Simulation summary

Crystal, Space group, Functional, Volume per atom [Å^3/atom]
BaMgSe2, R-3m, DFT (r2SCAN), 27.9